We ran DFT-r2SCAN on Pb2Sn3HgTe6 (C2/m) and found that its unit cell volume is 781.0 Å³ and its number of atoms in the cell is 24.
We ran DFT-r2SCAN on AgGaSeTe (I212121) and found that its unit cell volume (Z = 4) is 443.1 Å³.
We ran DFT-PBEsol on CaY2Au3 (P4/mmm) and found that its unit cell volume (Z = 1) is 135.9 Å³ and its volume per atom is 22.65 Å³.
We ran DFT-r2SCAN on ZrRuSe (P4/nmm) and found that its unit cell volume is 113.6 Å³ and its number of formula units Z is 2.
We ran DFT-PBE on SmMn4Co8 (I4/mmm) and found that its unit cell volume is 320.1 Å³, its number of formula units Z is 2 and its volume per atom is 12.31 Å³.
When NaCrO(SO4) (C2/c) is calculated with DFT-r2SCAN, the unit cell volume is 354.9 Å³ and the number of formula units Z is 4.
We ran DFT-PBE on titanium monoboride (TiB) (Pnma) and found that its unit cell volume (Z = 4) is 85.22 Å³.
We ran r²SCAN+U on RbBiFe2O5 (P4/mmm) and found that its unit cell volume is 119.3 Å³ and its number of atoms in the cell is 9.
When Cu4Al3 (C2/m) is calculated with DFT-PBEsol, the unit cell volume (14 atoms) is 179.2 Å³ and the volume per atom is 12.80 Å³.
When Mg4TeSe3 (P-43m) is calculated with DFT-PBE, the unit cell volume (8 atoms) is 229.2 Å³.
We ran rVV10 on AlPSnS (P3m1) and found that its unit cell volume is 100.1 Å³ and its number of formula units Z is 1.
We ran DFT-r2SCAN on Rb2InCuCl6 (Fm-3m) and found that its unit cell volume is 1029 Å³ and its number of formula units Z is 4.
We ran DFT-PBEsol on Mg4Rh7P6 (Im-3m) and found that its unit cell volume (Z = 2) is 476.7 Å³.
We ran DFT-HSE06 on Sr2TaNO3 (Immm) and found that its unit cell volume is 205.3 Å³ and its number of formula units Z is 2.
We ran r²SCAN+rVV10 on K3PrTb2Se6 (C2/m) and found that its unit cell volume is 706.6 Å³, its number of formula units Z is 2 and its volume per atom is 29.44 Å³.
When Si2BP (I-42d) is calculated with DFT-r2SCAN, the unit cell volume (Z = 4) is 243.2 Å³.
When In6GaAlAs8 (R3m) is calculated with PET-OMAD-S (machine-learned potential), the unit cell volume (hexagonal axes, 48 atoms) is 1291 Å³.
When AgInSTe (R3m) is calculated with DFT-r2SCAN, the unit cell volume (hexagonal axes) is 353.2 Å³, the number of formula units Z is 3 and the volume per atom is 29.44 Å³.
We ran HSE06+D3 on MoTe2 (R3m) and found that its unit cell volume (hexagonal axes, Z = 3) is 207.5 Å³ and its volume per atom is 23.05 Å³.
When TiNb4C2N3 (R-3m) is calculated with PET-MAD-S 1.6 (machine-learned potential), the unit cell volume (hexagonal axes) is 325.0 Å³, the number of atoms in the cell is 30 and the volume per atom is 10.83 Å³.
We ran DFT-r2SCAN on Zr6C2O (P-31m) and found that its unit cell volume (9 atoms) is 151.8 Å³ and its volume per atom is 16.87 Å³.
When PbCaF4 (I41/amd) is calculated with DFT-r2SCAN, the unit cell volume (Z = 4) is 367.7 Å³.
When ScPt2Cd (Fm-3m) is calculated with DFT-r2SCAN, the unit cell volume (16 atoms) is 277.0 Å³.
We ran DFT-HSE06 on Mo2Ru3Ni (P-6m2) and found that its unit cell volume (Z = 1) is 83.12 Å³.
We ran PET-OMat-S (machine-learned potential) on AgTmS2 (R-3m) and found that its unit cell volume (hexagonal axes, Z = 3) is 253.4 Å³.
We ran optB86b-vdW on CrAu3 (Pm-3m) (remark: not the ground state) and found that its unit cell volume is 67.92 Å³ and its number of atoms in the cell is 4.
When Zn2SiTe4 (I-4) is calculated with vdW-DF3-opt2, the unit cell volume is 408.9 Å³ and the number of atoms in the cell is 14.
When V2Se8I (I422) is calculated with DFT-PBE, the unit cell volume (Z = 4) is 1197 Å³.
We ran r²SCAN+D3(BJ)-ATM on Y2InCu3O6 (C2/m) and found that its unit cell volume (24 atoms) is 352.8 Å³.
When barium metaniobate (BaNb2O6) (Pmma) is calculated with DFT-HSE06, the unit cell volume is 252.0 Å³ and the number of atoms in the cell is 18.
When arsenic (As) (Cmce) is calculated with r²SCAN+D3(BJ), the unit cell volume (8 atoms) is 186.6 Å³.
When TiPtSi (Pnma) is calculated with PET-OMAD-S (machine-learned potential), the unit cell volume (Z = 4) is 174.4 Å³.